DFT results

[DFT (LDA)] RbK2WS4 (space group I-42m) (remark: doubtful: the cell and its end members may not have kept one structure): energy of mixing ΔE_mix (reference states: K3WS4 and Rb3WS4, both in space group I-43m) = 0.532 meV/atom